DFT results

Task: estimate the HSE06 result for holes in half-Heusler DyNiBi.
Answer: highest power factor over relaxation time (300 K) 8.2 ×10¹⁰ W/(m K² s), highest power factor over relaxation time (600 K) 22 ×10¹⁰ W/(m K² s) and highest power factor over relaxation time (900 K) 37 ×10¹⁰ W/(m K² s)

Task: estimate the r²SCAN result for Ag2VF7 (C2/c).
Answer: mean Bader charge (Ag) 0.87 e, mean Bader charge (V) 2.58 e and mean Bader charge (F) -0.62 e

Task: estimate the GGA-PBEsol result for BaSc21B24Sb6N6 (P-62m).
Answer: net magnetic moment 0.00 μB per atom

Q: What does r2SCAN+rVV10 give for C16H20N10O8Zn (P-1)?
A: The electron density of states mass is 15 m_e, the effective density of conduction states at 300 K is 1.4e+21 per cm³, the distance to the next conduction band is 0.24 eV, the hole mass is 5.7 m_e, the hole density of states mass is 9.8 m_e and the effective density of valence states at 300 K is 7.8e+20 per cm³.

Q: What does r²SCAN give for Bi25O38 (P1)?
A: The nearest neighbours (Bi–O) is 2.06 Å.

Task: estimate the HSE06 result for Ti on Ta's site in Aurivillius-phase SrBi2Ta2O9 (Cmc21).
Answer: transition level above valence band (+3/+2) 0.26 eV, transition level below conduction band (+3/+2) 3.52 eV, transition level above valence band (+2/+1) 0.63 eV, transition level below conduction band (+2/+1) 3.14 eV, transition level above valence band (+1/-1) 0.98 eV and transition level below conduction band (+1/-1) 2.79 eV

Q: What does rVV10 give for C10H4F2O2S (Pnma)?
A: The calculated smallest direct gap is 3.392 eV.

Q: What does a dielectric-dependent hybrid + SOC give for LaAlO3/BiAl0.5Sc0.5O3 on LaAlO3(001)?
A: The hole barrier from the first layer into the second is -1.210 eV, the calculated first layer's gap is 5.680 eV and the calculated second layer's gap is 3.278 eV.

Q: What does r2SCAN+rVV10 give for BiTeI on Mo0.75W0.25S2?
A: The binding energy is 13.60 meV/Å², the spacing is 3.532 Å and the interface dipole is -0.055 eV.

Task: estimate the r²SCAN result for Ti5TaOs4 (R-3m).
Answer: bulk modulus 235 GPa

Q: What does HSE06 give for Ba3BPS7 (Pnma)?
A: The electronic permittivity is 4.43, the refractive index is 2.10, the birefringence is 0.111, the reflectance below the gap is 0.127 and the electronic polarisability is 39.0 Å³ per formula unit.

Q: What does r2SCAN + SOC give for holes in ordered Mg0.5Zn0.5SO4 (P2_1/c)?
A: The Seebeck coefficient at 300 K (doping 1e+18 per cm³) is 781 μV/K, the Seebeck coefficient at 300 K (doping 1e+19 per cm³) is 582 μV/K, the Seebeck coefficient at 300 K (doping 1e+20 per cm³) is 385 μV/K and the Seebeck coefficient at 300 K (doping 1e+21 per cm³) is 194 μV/K.

Q: What does r2SCAN+rVV10 give for R-3m Sb(0001) on Fd-3m Si(100), fit 4 (remark: this method failed a lab check: work of separation)?
A: The work of separation is 0.989 J/m².

Q: What does r2SCAN+rVV10 with HSE06 band edges give for a MoSi2 (001)/Cs2ZrCl6 (100) stack (remark: this method failed a lab check: a barrier's change between two metals on one substrate)?
A: The electron barrier is 2.03 eV and the hole barrier is 2.89 eV.

Task: estimate the r²SCAN result for YReN3(120) surface (Pnma).
Answer: work function 4.62 eV

Task: estimate the HSE06 result for an Al substitutional on Si in SrAg2SiS4 (I222).
Answer: transition level above valence band (0/-1) 0.04 eV and transition level below conduction band (0/-1) 1.67 eV